Calculated properties

TaAgCa2O6 [P2_1/m, monoclinic] was studied in r²SCAN, where its shear modulus equals 51.7 GPa, its Young's modulus equals 135 GPa, its Poisson ratio equals 0.30, its density equals 5.99 g/cm³, its hydrostatic bulk modulus equals 102 GPa and its universal anisotropy index equals 3.1.
Within r²SCAN+rVV10, amorphous Ta18.2Zr9.7Si2.4O69.7 (remark: a learned potential made the glass) is found to have a density of 6.560 g/cm³, a Young's modulus of 98.915 GPa, a mean coordination of the cations of 5.750, a mean bond length of 1.999 Å and a formation energy of -3.196 eV/atom.
Ba4SrZn [P4/mmm] was studied in r²SCAN, where its volume equals 53.6 Å³ per atom.
Within r²SCAN with HSE06 band edges, an O vacancy (V_{O}) in ordered Hf0.5Ti0.5O2 [I-4m2, tetragonal] (at (0, 0, 0.21) on a 4e lattice site) (remark: further charges may be stable; By its imaginary polar vibration the perfect crystal would distort at 0 K, and these numbers are for the undistorted form) is found to have an emission width at 300 K (hole capture at charge +1) of 0.67 eV.
LiAgO [I4/mmm] was studied in r²SCAN, where its energy of formation equals -1.13 eV per atom.
MgRu2Si2 [P4/mbm] was studied in r²SCAN (remark: metallic, and in good metals electrons carry most of the heat), where its bulk over shear modulus equals 2.38, its longitudinal sound speed equals 6.73 km/s, its transverse sound speed equals 3.49 km/s, its mean sound speed equals 3.91 km/s, its Debye temperature equals 486 K and its minimum lattice thermal conductivity equals 1.3 W/(m K).
Within HSE06+SOC, electrons in hexagonal WO3 [P6/mmm] is found to have a highest power factor over relaxation time (300 K) of 18 ×10¹⁰ W/(m K² s), a highest power factor over relaxation time (600 K) of 40 ×10¹⁰ W/(m K² s) and a highest power factor over relaxation time (900 K) of 59 ×10¹⁰ W/(m K² s).
Within r²SCAN+rVV10, Mn2Ni5Sb [I4/mmm, tetragonal] is found to have a net moment of 0.00 μB per atom.
Ba2MnReO6 [Fm-3m] was studied in r²SCAN+U, where its unscreened plasma energy of free electrons equals 1.76 eV, its lowest plasmon equals 0.95 eV, its width of clear window above plasmon equals 2.27 eV, its sunlight absorbed by an opaque piece equals 80 %, its daylight through a 10 nm film equals 92 % and its mean interband ε2 from 800 to 2500 nm equals 0.21.
The (101) facet of L10 iron palladium (outermost layer FePd, subsurface FePd) was studied in r²SCAN, where its tensile surface stress averaged over directions equals 1.1 N/m.
Within r²SCAN+rVV10, Cs5NaBi2 [P63/mmc] is found to have an energy above hull of 48 meV/atom, a cohesive energy of 1.75 eV/atom, a density of 4.16 g/cm³ and a formation energy with spin-orbit coupling of -0.489 eV/atom.
Within r²SCAN+rVV10 with HSE06 band edges, a S vacancy (V_{S}) in InBiS3 [P2_1/m, monoclinic] (at (0.75, 0.25, 0.48) on a 2e lattice site) (remark: further charges may be stable) is found to have an emission width at 300 K (electron capture at charge +1) of 0.39 eV.
Within r²SCAN, Cs2LiCoC6N6 [Fm-3m, cubic] is found to have a mean Bader charge (Cs) of 0.92 e, a mean Bader charge (Li) of 0.92 e, a mean Bader charge (Co) of 1.00 e, a mean Bader charge (C) of 0.83 e and a mean Bader charge (N) of -1.46 e.
AlMg16Sr2 [R3m, rhombohedral] was studied in r²SCAN, where its nearest neighbours (Mg–Al) equals 2.92 Å, its nearest neighbours (Mg–Mg) equals 2.99 Å, its nearest neighbours (Sr–Al) equals 3.55 Å and its nearest neighbours (Sr–Mg) equals 3.69 Å.
Within r²SCAN, Bi2SiO5 [Cmc21] is found to have a largest shear thickness coupling k2 of 18.6 %, a largest clamped film e31f of 2.30 C/m² and a largest harvesting figure of 11.9 GPa.
YTa6C3S6 [C2/m] was studied in r²SCAN, where its bulk modulus equals 121 GPa.
ThK3Cl7 [Cm, monoclinic] was studied in r²SCAN+rVV10, where its volume equals 32.1 Å³ per atom.
Within LDA, Rh2YCa [P4/mmm, tetragonal] (remark: doubtful) is found to have a density of states within about 0.2 eV of the Fermi level of 0.406 states/eV per atom and a mean Fermi velocity of 6.190 10⁵ m/s.
Within r²SCAN, CuFeSe4 [P21/c] is found to have a volume of 19.2 Å³ per atom.
Within r²SCAN+rVV10, CaBi2Se4 [Cmcm] is found to have a field gradient Vzz (Ca) of 2.58 ×10²¹ V/m², a field gradient's asymmetry (Ca) of 0.47, a quadrupole coupling size (Ca) of 2.54 MHz, a highest NQR line (Ca) of 0.532 MHz, a field gradient Vzz (Bi) of -10.3 ×10²¹ V/m² and a field gradient's asymmetry (Bi) of 0.24.
CaCs2Br4 [I4/mmm, tetragonal] was studied in r²SCAN+rVV10, where its volume equals 40.3 Å³ per atom.
NaPuWO8Se [I-4, tetragonal] was studied in r²SCAN+U, where its site moments (Pu) equals 4.47 μB.
Cl on S's site in Sb2S3 [P-1] (site 2i at 0.06 0.09 0.38, in the growth that favours it most) was studied in r²SCAN+rVV10 with HSE06 band edges (remark: further charges may be stable), where its formation energy with Fermi level in mid gap equals 0.79 eV.
VNbN2 [P3m1, trigonal] was studied in MS-PBEl, where its volume equals 11.9 Å³ per atom.
Within LDA, AuCu2Al [P4/mmm] (remark: doubtful: it includes the strain energy of another functional's geometry) is found to have an energy of formation of -0.24 eV per atom.
Within PET-OMat-S (machine-learned potential), Y4La [Cmmm, orthorhombic] is found to have a shear modulus (Hill average) of 17.11 GPa, a Young's modulus (Hill average) of 43.42 GPa, an energy relative to the R-3m structure of 12.96 meV/atom, a Poisson's ratio (Hill average) of 0.269, a longitudinal speed of sound in a polycrystal of 3.325 km/s and a transverse speed of sound in a polycrystal of 1.870 km/s.
AgZrSc [Cmcm, orthorhombic] was studied in r²SCAN, where its reflectance (450 nm) equals 57 %, its reflectance (550 nm) equals 56 %, its reflectance (633 nm) equals 56 % and its reflectance (650 nm) equals 57 %.
Within r²SCAN, Hf4GaSn2N2 [P-6m2] is found to have a density of 11.28 g/cm³, a cohesive energy of 5.91 eV/atom and a states at Fermi level of 0.362 per eV per atom.
CuSiO3 [Pmma] was studied in r²SCAN+rVV10, where its energy of formation equals -2.10 eV per atom.
Hole transport in Mg3CaO4 [Pmmm, orthorhombic] was studied in HSE06+SOC, where its Seebeck coefficient at 600 K (doping 1e+18 per cm³) equals 736 μV/K, its Seebeck coefficient at 600 K (doping 1e+19 per cm³) equals 538 μV/K, its Seebeck coefficient at 600 K (doping 1e+20 per cm³) equals 342 μV/K and its Seebeck coefficient at 600 K (doping 1e+21 per cm³) equals 169 μV/K.
Within r²SCAN+U shifted to the HSE06 gap, UCrAlO6 [P-31c, trigonal] is found to have a calculated onset above band gap of 0.09 eV, an onset of direct absorption at 10 per μm of 3.15 eV, a direct absorption at 589 nm of 0.00 per μm and an efficiency of an ideal solar cell 0.5 μm thick by direct absorption of 7.2 %.
Nb substituting for Hf (Nb_{Hf}) in TiHf2S6 [C2/m, monoclinic] was studied in r²SCAN+rVV10 with HSE06 band edges, where its transition level above valence band (+1/0) equals 0.87 eV and its transition level below conduction band (+1/0) equals 0.44 eV.